First-principles data

Task: estimate the r2SCAN+rVV10 result for a tetragonal ZrO$_{2}$(101)/Tm$_{2}$O$_{2}$S(0001) stack.
Answer: separation work 2.77 J/m^2, d$_{min}$ (film–substrate) 2.12 angstrom and dipole-induced potential shift at the interface 1.02 eV

Task: estimate the r2SCAN+rVV10 result for an YPt$_{3}$(111)/Bi$_{2}$Te$_{2}$Se(0001) stack (remark: this method failed a lab check: work of separation).
Answer: separation work 1.21 J/m^2

Task: estimate the r2SCAN+rVV10 result for a NdZn(111)/Ca$_{2}$AsI(0001) stack (remark: this method failed a lab check: work of separation).
Answer: separation work 0.72 J/m^2

Q: What does r2SCAN+rVV10 give for a Cs$_{2}$S$_{3}$(110)/Bi$_{4}$O$_{7}$(010) stack?
A: The separation work is 0.49 J/m^2, the d$_{min}$ (film–substrate) is 2.83 angstrom and the dipole-induced potential shift at the interface is 0.08 eV.

Task: estimate the r2SCAN+rVV10 result for a PdAs$_{2}$(100)/Dy(0001) stack.
Answer: separation work 3.22 J/m^2, d$_{min}$ (film–substrate) 2.66 angstrom and ΔΦ (PdAs$_{2}$ relative to Dy) 1.59 eV

Task: estimate the r2SCAN+rVV10 result for P63/mcm Mn5Ge3(0001) on P63/mmc InSe(0001) (remark: this method failed a lab check: work of separation).
Answer: separation work 0.869 J/m^2

Q: What does r2SCAN+rVV10 give for a TiSi$_{2}$(001) [Fddd]/LaH$_{2}$(111) stack?
A: The separation work is 1.88 J/m^2, the d$_{min}$ (film–substrate) is 1.94 angstrom and the ΔΦ (TiSi$_{2}$ relative to LaH$_{2}$) is 1.23 eV.

Q: What does r2SCAN+rVV10 give for a PtSb(10-10)/IrGe(101) stack?
A: The separation work is 1.90 J/m^2, the d$_{min}$ (film–substrate) is 2.54 angstrom and the ΔΦ (PtSb relative to IrGe) is -0.401 eV.

Q: What does r2SCAN+rVV10 give for a Ba$_{5}$Sb$_{4}$(100)/YNiBi(100) stack?
A: The separation work is 1.33 J/m^2, the d$_{min}$ (film–substrate) is 2.55 angstrom and the dipole-induced potential shift at the interface is 0.33 eV.

Q: What does r2SCAN+rVV10 give for a Cu(111)/Cs$_{2}$P$_{3}$(111) stack (remark: this method failed a lab check: work of separation)?
A: The separation work is 0.737 J/m^2.

Q: What does r2SCAN+rVV10 give for a ZnTiO$_{3}$(0001)/Bi$_{2}$GeTe$_{4}$(0001) stack?
A: The separation work is 0.44 J/m^2, the d$_{min}$ (film–substrate) is 2.92 angstrom and the dipole-induced potential shift at the interface is 0.65 eV.

Task: estimate the r2SCAN+rVV10 result for a TaN(10-10) [P-6m2]/LaH$_{2}$(111) stack.
Answer: separation work 2.14 J/m^2, d$_{min}$ (film–substrate) 2.27 angstrom and ΔΦ (TaN relative to LaH$_{2}$) 2.92 eV

Q: What does r2SCAN+rVV10 give for a Fe$_{2}$B(001)/tetragonal MoO$_{2}$(001) stack?
A: The separation work is 3.03 J/m^2, the d$_{min}$ (film–substrate) is 1.39 angstrom and the ΔΦ (Fe$_{2}$B relative to MoO$_{2}$) is 1.06 eV.

Task: estimate the r2SCAN+rVV10 result for an As$_{2}$Se$_{3}$(010)/tetragonal BaTiO$_{3}$(210) stack.
Answer: separation work 0.669 J/m^2, d$_{min}$ (film–substrate) 1.82 angstrom and dipole-induced potential shift at the interface 2.59 eV

Task: estimate the r2SCAN+rVV10 result for P42/mnm MnF2(100) on P21/c TaON(100).
Answer: separation work 1.64 J/m^2, d$_{min}$ (film–substrate) 2.00 angstrom and dipole-induced potential shift at the interface -0.856 eV

Q: What does r2SCAN+rVV10 give for a RuSb$_{2}$(010)/YCuS$_{2}$(100) stack?
A: The separation work is 0.374 J/m^2, the d$_{min}$ (film–substrate) is 2.60 angstrom and the dipole-induced potential shift at the interface is 0.257 eV.

Q: What does r2SCAN+rVV10 give for a TiB$_{2}$(10-11)/hexagonal NbN(10-10) stack, coincidence cell 2?
A: The separation work is 2.83 J/m^2, the d$_{min}$ (film–substrate) is 1.51 angstrom and the ΔΦ (TiB$_{2}$ relative to NbN) is -1.03 eV.

Q: What does r2SCAN+rVV10 give for Pnma IrSi(011) on Imma MgB7(011) (remark: this method failed a lab check: work of separation)?
A: The separation work is 3.40 J/m^2.

Task: estimate the r2SCAN+rVV10 result for the SbAsO$_{4}$ homobilayer.
Answer: interfacial work of separation 0.435 J/m^2, shear stiffness 37.8 GPa/nm and interlayer gap between outermost atomic planes 1.938 angstrom

Task: estimate the r2SCAN+rVV10 result for a Ni$_{2}$Ge(100)/Ni$_{3}$Si(110) stack.
Answer: separation work 3.82 J/m^2, d$_{min}$ (film–substrate) 2.26 angstrom and ΔΦ (Ni$_{2}$Ge relative to Ni$_{3}$Si) 0.266 eV

Q: What does r2SCAN+rVV10 give for P4/nmm HfSiS(001) on P4/nmm LaCuOS(001) (remark: this method failed a lab check: work of separation)?
A: The separation work is 0.89 J/m^2.

Task: estimate the r2SCAN+rVV10 result for I-4 Zr3Te(100) on P6/mmm YSi2(10-10).
Answer: separation work 2.99 J/m^2, d$_{min}$ (film–substrate) 2.68 angstrom and ΔΦ (Zr$_{3}$Te relative to YSi$_{2}$) -1.33 eV

Q: What does r2SCAN+rVV10 give for a Nb$_{4}$AlC$_{3}$(0001)/ZrTe(10-10) stack?
A: The separation work is 2.28 J/m^2, the d$_{min}$ (film–substrate) is 2.79 angstrom and the ΔΦ (Nb$_{4}$AlC$_{3}$ relative to ZrTe) is -0.0414 eV.

Q: What does r2SCAN+rVV10 give for a CaS(100)/PdF$_{4}$(010) stack, coincidence cell 3?
A: The separation work is 3.40 J/m^2, the d$_{min}$ (film–substrate) is 2.14 angstrom and the dipole-induced potential shift at the interface is -6.31 eV.

Q: What does r2SCAN+rVV10 give for R-3m RbSmS2(0001) on Pnma TaVO5(010)?
A: The separation work is 0.53 J/m^2, the d$_{min}$ (film–substrate) is 2.82 angstrom and the dipole-induced potential shift at the interface is -4.50 eV.

Task: estimate the r2SCAN+rVV10 result for a LaNi$_{2}$(100)/MoP$_{2}$(010) stack.
Answer: separation work 2.82 J/m^2, d$_{min}$ (film–substrate) 2.16 angstrom and ΔΦ (LaNi$_{2}$ relative to MoP$_{2}$) -2.48 eV

Q: What does r2SCAN+rVV10 give for a Sn(110)/PdAs$_{2}$(110) stack?
A: The separation work is 1.53 J/m^2, the d$_{min}$ (film–substrate) is 2.67 angstrom and the ΔΦ (Sn relative to PdAs$_{2}$) is -0.260 eV.

Q: What does r2SCAN+rVV10 give for a ScGe$_{2}$(010)/Ba$_{3}$GeO(010) stack (remark: this method failed a lab check: work of separation)?
A: The separation work is 1.26 J/m^2.

Task: estimate the r2SCAN+rVV10 result for a SiS$_{2}$(010)/PbSe(100) stack.
Answer: separation work 0.228 J/m^2, d$_{min}$ (film–substrate) 3.45 angstrom and dipole-induced potential shift at the interface -0.106 eV

Q: What does r2SCAN+rVV10 give for a Sr$_{2}$B$_{2}$O$_{5}$(101)/tetragonal HfO$_{2}$(100) stack?
A: The separation work is 1.68 J/m^2, the d$_{min}$ (film–substrate) is 2.17 angstrom and the dipole-induced potential shift at the interface is -4.11 eV.

Task: estimate the r2SCAN+rVV10 result for NbC(001) covered by Au(111).
Answer: ideal work of separation (W$_{sep}$) 1.70 J/m^2, work of adhesion (lesser of the work of separation and twice the metal surface energy) 1.70 J/m^2 and interface distance d$_{int}$ 2.68 angstrom

Task: estimate the r2SCAN+rVV10 result for the MgIn$_{2}$Se$_{4}$ homobilayer (remark: this method failed a lab check: work of separation).
Answer: interfacial work of separation 0.252 J/m^2